Calculations on Cd$_2$SnGeP$_4$ (I$\bar{4}$) with a model fitted to full electron-phonon transport (PBEsol, on bands fitted to HSE06's) yield a best power factor with electrons, as a mean over directions, by a model fitted to full matrix elements of 16 μW/(cm K²).